Computed values

monolayer α-In2Se3 (octahedral In down) on TiSe2 was studied in r2SCAN+rVV10, where its unrelaxed W_sep equals 0.245 J m-2, its interlayer distance equals 3.367 Å, its contact work function equals 5.528 eV and its VL shift on addition of the two-dimensional layer equals -1.377 eV.